| crystal | space group | functional | remark | energy of formation [eV/atom] |
|---|---|---|---|---|
| Ca2CoNpO6 | P21/c | r²SCAN+U | - | -2.96 |
| Hf₂TiSi₂ | P4/mbm | HSE06 | - | -0.86 |
| CePdSi | P63/mmc | r2SCAN | - | -0.93 |
| Na₂Cu₅Si₄O₁₄ | P1̄ | r2SCAN | - | -1.99 |
| CaYAgIn | F-43m | PET-MAD-S 1.6 (machine-learned potential) | - | -0.47 |
| HfPt₂Se₅Te | P3m1 | r²SCAN+rVV10 | - | -0.70 |
| Pd₅Zn₄Al | P4/mmm | PET-OMat-S (machine-learned potential) | - | -0.63 |
| BaIn2GaGe | Imm2 | r2SCAN | - | -0.42 |
| Sr3GeO | Imma | LDA | doubtful: it includes the strain energy of another functional's geometry | -1.63 |
| Cu₂AuIn | P4/mmm | LDA | - | -0.07 |
| Fe₆Ge₂Si | P6̄2m | r2SCAN | - | -0.08 |
| YHf₂Ir₂ | I4/mmm | r2SCAN | - | -0.89 |